Calculations on C28H22O2S4 (P21/c) (at 2 GPa) with r2SCAN+D3(BJ) yield an electron band mass of 1.85 m_e.

Calculations on hydrogen chloride (Pnma) (1.5 GPa) with r2SCAN+D3(BJ) yield an electron band mass of 0.78 m_e.

Calculations on Rb5AuSb2 (R-3m) with r2SCAN+rVV10 yield an electron band mass of 0.23 m_e.

Calculations on Cu4Hf7S16 (R3m) with r2SCAN yield an electron band mass of 0.41 m_e.

With rVV10, we obtain for C6H6IP (P2_1/m) an electron band mass of 1.21 m_e.

With r2SCAN+U, we obtain for Ca2NbMoO6 (C2/m) an electron band mass of 0.95 m_e.

Calculations on NaCa2AcO4 (I4/mmm) with r2SCAN yield an electron band mass of 0.66 m_e.

With r2SCAN+rVV10, we obtain for TeSe2 (R-3m) an electron band mass of 0.16 m_e.

With r2SCAN, we obtain for lithium tantalate (P2_13) an electron band mass of 3.10 m_e.

With r2SCAN+rVV10, we obtain for W2MoTe4Se2 (P3m1) an electron band mass of 0.46 m_e.

Calculations on Mg2Cd4S3Se3 (P2/m) with r2SCAN yield an electron band mass of 0.21 m_e.

With r2SCAN, we obtain for CuSnTeO6 (C2/c) an electron band mass of 24.00 m_e.